First-principles data

We ran r²SCAN+rVV10 on Ba as a dilute alloying solute in orthorhombic SrPdBi (Pnma) (remark: it replaces Sr; with a chemical potential of -1.81 eV for the replaced atom) and found that its E_sol relative to the pure solute element is -1.67 eV. We ran r²SCAN on a dilute Zr solute in Nb5Te4 (I4/m) (remark: it replaces Nb; with a chemical potential of 0.0 eV for the replaced atom) and found that its E_sol relative to the pure solute element is -1.11 eV. When Mn as a dilute alloying solute in orthorhombic TiNiSi is calculated with r²SCAN (remark: it replaces Ti; with a chemical potential of -1.6 eV for the replaced atom), the E_sol relative to the pure solute element is -0.18 eV. We ran r²SCAN on Al as a dilute alloying solute in epsilon-Ti2N (P42/mnm) (remark: it replaces Ti; with a chemical potential of -0.37 eV for the replaced atom) and found that its E_sol relative to the pure solute element is 1.56 eV.